First-principles data

[DFT (r2SCAN)] LiCdGa in #62: net magnetic moment = 0.00 μB per formula unit
[MGGAC] IrRh2Fe3Co2 in #69 (remark: another spin order may be lower): magnetic moment per formula unit = 14.79 μB
[DFT (r2SCAN)] Sc2NbMoC4 in #166: total magnetic moment = 0.00 μB/formula unit
[hybrid DFT (HSE06)] AlSi3C3N in #156: total magnetic moment per formula unit = 0.00 μB
[DFT (r2SCAN)] BaPdSnSe4 in #140 (remark: the magnetic order is undecided): net magnetic moment = 1.62 μB/formula unit
[r²SCAN+rVV10] RbAgHfTe3 in #11: magnetic moment = 0.00 μB per formula unit
[DFT (PBE)] Fe3Co2Ni in #123: total spin moment = 12.53 μB per formula unit
[r²SCAN+U] MgMnGe2O6 in #15: magnetic moment = 0.00 μB per formula unit
[r²SCAN+SOC] MnB4 in Immm (remark: other calculations of this phase find no net moment): magnetic moment = 0.64 μB/formula unit
[r²SCAN+D4] Li3Ge4Cl11 in #5: net magnetic moment = 0.00 μB per formula unit
[DFT (PBEsol)] Ba2CrNbO6 in #225 (remark: not the ground state): total spin moment per formula unit = 3.0 μB
[r²SCAN+rVV10] BaTc2As2 in #38 (remark: the magnetic order is undecided): total spin moment = 0.00 μB per formula unit
[r²SCAN+U] Rb3CoO3 in #176: net magnetic moment = 4.00 μB per formula unit
[DFT (r2SCAN)] Ni2RuRe3O11F in #8: total spin moment = 2.00 μB/formula unit
[r²SCAN+U] CaNiGe2O6 in #14: net magnetic moment = 0.00 μB/formula unit
[DFT (r2SCAN)] Mg2ZrAu in #148: magnetic moment = 0.90 μB/formula unit
[HISS] GdPdGe in #189 (remark: another spin order may be lower): net moment = 7.18 μB/formula unit
[DFT (r2SCAN)] Nb4MoFeB2 in I4/mcm: total magnetic moment = 0.00 μB per formula unit
[DFT (PBE)] BaAu in #63: total magnetic moment = 0.00 μB/formula unit
[r²SCAN+U] Li3FeIrO5 in #2: net magnetic moment = 0.00 μB per formula unit
[r²SCAN+rVV10] MgSi2Se5 in #63: magnetic moment = 0.00 μB/formula unit
[r²SCAN+rVV10] Cu2RuTe3 in #6: net magnetic moment = 0.00 μB per formula unit
[WC] Fe4CuAl5 in P4/mmm (remark: other calculations of this phase find no net moment): magnetic moment = 2.06 μB/formula unit
[rev-vdW-DF2] Sb2TeSe2 in #12: magnetic moment per formula unit = 0.00 μB